DFT results

| Compound | Symmetry | System | Functional | Remark | Result |
|---|---|---|---|---|---|
| HfZrO4 | Pc | vacancy of O next to a vacancy of O, an ordered alloy | HSE | - | total magnetic moment in charge state +4 0 μ_B; total magnetic moment in charge state +2 0 μ_B; total magnetic moment in charge state +1 1 μ_B; total magnetic moment in charge state 0 0 μ_B; total magnetic moment in charge state -2 0 μ_B; total magnetic moment in charge state -4 0 μ_B |
| cubic zinc(II) selenide | - | nitrogen dopant on a selenium site (N(Se)) | HSE | - | total magnetic moment in charge state -1 0 μ_B |
| anatase TiO2 | I41/amd | F on O's site next to Mg on Ti's site | HSE | - | total magnetic moment in charge state -1 0 μ_B |
| cuprite dicopper oxide | - | vacancy-sodium pair (V(Cu)–Na(Cu)) | HSE | - | total magnetic moment in charge state -1 0 μ_B |
| zincblende indium(III) phosphide | - | cadmium-cadmium pair (Cd(In)–Cd(In)) | HSE | - | total magnetic moment in charge state -1 1 μ_B; total magnetic moment in charge state -2 0 μ_B |
| baddeleyite (zirconium oxide) | - | yttrium-lanthanum pair (Y(Zr)–La(Zr)) | HSE | the host may rearrange around La_Zr–Y_Zr(+1) | total magnetic moment in charge state +1 1 μ_B |
| monoclinic hafnium dioxide | P2_1/c | yttrium-carbon pair (Y(Hf)–C(O)) | HSE | C_O–Y_Hf(+5) has rearranged away from the named sites; C_O–Y_Hf(+5) may not be converged | total magnetic moment in charge state +5 0 μ_B |
| 2H-molybdenum(IV) sulfide | - | titanium dopant on a molybdenum site (Ti(Mo)) | HSE | - | total magnetic moment in charge state 0 0 μ_B; total magnetic moment in charge state -1 1 μ_B; total magnetic moment in charge state -2 0 μ_B |
| rutile GeO2 | P42/mnm | Al on Ge's site next to As on Ge's site | HSE | - | total magnetic moment in charge state 0 0 μ_B |
| hafnon (hafnium orthosilicate) | - | yttrium-nitrogen pair (Y(Hf)–N(O)) | HSE | the host may rearrange around N_O–Y_Hf(+1) | total magnetic moment in charge state +1 1 μ_B |
| zincblende gallium(III) arsenide | F-43m | vacancy-tellurium pair (V(Ga)–Te(As)) | HSE | - | total magnetic moment in charge state 0 2 μ_B; total magnetic moment in charge state -1 1 μ_B; total magnetic moment in charge state -2 0 μ_B |
| beta-trisilicon tetranitride | - | oxygen-hydrogen pair (O(i)–H(i)) | HSE | - | total magnetic moment in charge state +1 0 μ_B; total magnetic moment in charge state -3 0 μ_B |
| rocksalt magnesia | - | titanium-lithium pair (Ti(Mg)–Li(Mg)) | HSE | - | total magnetic moment in charge state +1 0 μ_B; total magnetic moment in charge state 0 1 μ_B; total magnetic moment in charge state -1 2 μ_B |
| InGaZnO4 (indium gallium zinc oxide) | P2/m | hydrogen-fluorine pair (H(i)–F(i)), ordered alloy phase | HSE | - | total magnetic moment in charge state +1 1 μ_B; total magnetic moment in charge state 0 0 μ_B |
| zincblende Si0.5Ge0.5 | - | oxygen-tin pair (O(i)–Sn(Ge)), ordered alloy phase | HSE | Sn_Ge–O_i(0) can rearrange into a lower defect | total magnetic moment in charge state 0 0 μ_B |
| alpha-SnO | P4/nmm | Y on Sn's site next to a vacancy of Sn | HSE | - | total magnetic moment in charge state -1 0 μ_B |